Simulation summary

TaPd6Pt (I4/mmm)
functional: r2SCAN
permittivity at 633 nm (ε1): -8.6
permittivity at 633 nm (ε2): 31